Simulation summary

crystal & space group & theory & result \\
\hline
CuNi$_2$SbO$_6$ & No. 146 & r²SCAN+U & nearest neighbours (Sb–O) 1.96 Å; nearest neighbours (Cu–O) 1.97 Å; nearest neighbours (Ni–O) 2.02 Å \\
orthorhombic ZnCuBa$_{2}$ & Amm2 & r²SCAN & nearest neighbours (Cu–Zn) 2.56 Å; nearest neighbours (Ba–Cu) 3.29 Å; nearest neighbours (Ba–Zn) 3.37 Å \\
hexagonal Al$_{9}$FeSr & P6$_{3}$/mmc & r²SCAN & nearest neighbours (Fe–Al) 2.43 Å; nearest neighbours (Sr–Al) 3.31 Å \\
Zr6SnSb & Amm2 & r²SCAN & nearest neighbours (Zr–Zr) 2.97 Å; nearest neighbours (Zr–Sb) 3.01 Å; nearest neighbours (Zr–Sn) 3.01 Å \\
triclinic C$_{4}$H$_{7}$NO$_{6}$P$_{2}$S$_{2}$ & P$\bar{1}$ & r²SCAN+rVV10 & nearest neighbours (H–O) 1.01 Å; nearest neighbours (H–N) 1.05 Å; nearest neighbours (C–H) 1.08 Å; nearest neighbours (C–N) 1.33 Å; nearest neighbours (P–O) 1.50 Å; nearest neighbours (C–S) 1.71 Å \\
monoclinic In$_{2}$TlK$_{3}$Br$_{6}$ & C2/m & r²SCAN+rVV10 & nearest neighbours (K–Br) 3.25 Å; nearest neighbours (In–Br) 3.31 Å; nearest neighbours (Tl–Br) 3.32 Å \\
orthorhombic PuNp$_{2}$S$_{6}$ & Immm & r²SCAN & nearest neighbours (Np–S) 2.80 Å; nearest neighbours (Pu–S) 2.81 Å \\
hexagonal Lu$_{3}$Se$_{4}$O$_{12}$F & P6$_{3}$ & r²SCAN & nearest neighbours (Se–O) 1.67 Å; nearest neighbours (Lu–O) 2.19 Å; nearest neighbours (Lu–F) 2.28 Å \\
kyawthuite (bismuth antimonate) & C2/c & r²SCAN & nearest neighbours (Sb–O) 1.97 Å; nearest neighbours (Bi–O) 2.15 Å \\
Rb2BaSnSb2 & Pmc21 & r²SCAN+rVV10 & nearest neighbours (Sn–Sb) 2.88 Å; nearest neighbours (Ba–Sb) 3.41 Å; nearest neighbours (Rb–Sb) 3.63 Å \\
Pd4Bi3 & I4/mmm & r²SCAN & nearest neighbours (Pd–Bi) 2.86 Å \\